Computed values

formula & symmetry & case & functional & remark & result \\
\hline
Sr$_{4}$Mn$_{3}$O$_{8}$Cl$_{2}$ & I4/mmm, #139 & - & r2SCAN+U and HSE06 & - & strongest IR peak position 523 cm⁻¹; IR intensity of the most intense mode 4212 km/mol; combined IR intensity of all vibrational modes 16960 km/mol; highest polar LO phonon frequency 707 cm⁻¹ \\
face-centered cubic Pt (110) grown on orthorhombic RuSb$_{2}$ (110), coincidence cell 2 & - & - & r2SCAN+rVV10 & - & minimum interfacial distance 2.49 Å; dipole potential step across the interface 0.940 eV \\
P42/mnm TiO2(101) on R-3m MgB9N(0001) & - & - & r2SCAN+rVV10 with HSE06 band edges & - & ΔE$_{v}$ (film relative to the substrate) -1.75 eV; ΔE$_{c}$ (film relative to the substrate) -0.734 eV \\
YCo$_{2}$AsN & Cmcm, #63 & (001) face, top layer a half-occupied layer of YAs, then Co & r²SCAN & - & surface formation energy 1.59 J/m² \\
Pd$_{3}$Au$_{2}$AgSn$_{6}$ & C2/m, #12 & cadmium substitutional on tin (CdSn) (next to 2 Ag, 1 Au and 3 Pd), on 1 of 18 sublattice sites & HSE06 & - & energy of substitution 0.19 eV \\
TaS3 & P21/m & - & r2SCAN+rVV10 & - & m$_{e}$* 0.73 m_e \\
In$_{5}$PAsSb$_{3}$ & Imm2, #44 & - & r2SCAN+SOC & doubtful: it includes the strain energy of another functional's geometry & formation energy -0.26 eV atom⁻¹ \\
Ni$_{5}$CoTe$_{12}$ & C2/m, #12 & - & r2SCAN+rVV10 & - & average Ni Bader charge 0.06 e; average Co Bader charge 0.10 e; average Te Bader charge -0.04 e \\
Sr2UP3 & C2/m & - & r2SCAN+rVV10 & - & distance between the nearest uranium and phosphorus atoms 2.77 Å; distance between the nearest strontium and phosphorus atoms 2.97 Å \\
ScRh$_{3}$Ga$_{2}$ & P$\bar{3}$m1, #164 & (0001) face, top layer a half-occupied layer of Rh, then Ga & r²SCAN & - & outward displacement of the outermost Rh atoms relative to the slab centre -0.31 Å \\
LaAg$_{3}$In$_{2}$ & C2/m, #12 & - & r²SCAN & - & small-sphere absorption in water over the 400–700 nm range 17 μm²/μm³; small-sphere absorption in water over the 700–1350 nm range 4.3 μm²/μm³ \\
NiRuGe & Cm & - & r²SCAN & - & plasma frequency 3.59 eV; √⟨v_F²⟩ 3.13 ×10⁵ m/s; figure of merit ρ$_{0λ}$ 13.1 ×10⁻¹⁶ Ω m²; ħω_p,min 2.72 eV; maximum plasma frequency 4.09 eV; resistivity–mean free path product along the best axis 9.90 ×10⁻¹⁶ Ω m² \\
Pb2NiTeO6 & Fm-3m & - & r2SCAN+U & - & electron DOS effective mass 0.39 m_e; effective DOS N$_{c}$ (T = 300 K) 6e+18 cm⁻³; energy separation to the next conduction band of the same spin 0.71 eV; m$_{h}$* 1.6 m_e; valence-band density-of-states effective mass 7.1 m_e; hole effective density of states (Nv) at 300 K 4.7e+20 cm⁻³ \\
MnRh2Pt & I-4m2 & - & r²SCAN & - & N(E$_{F}$) including spin-orbit coupling 0.80 per eV per atom; E$_{coh}$ with spin-orbit coupling 5.05 eV atom⁻¹ \\
BaAlGaB$_{2}$O$_{7}$ & R3, #146 & -1.2% axial strain in the [11$\bar{2}$0] direction & r²SCAN & without LO-TO splitting & maximum zone-center phonon frequency (no LO-TO splitting) 1312 cm⁻¹ \\
barium metatantalate & C2/m, #12 & - & HSE06+BSE & - & binding energy of the lowest zero-momentum exciton 1.030 eV; real part of the complex refractive index at 589 nm with excitonic effects 2.035 \\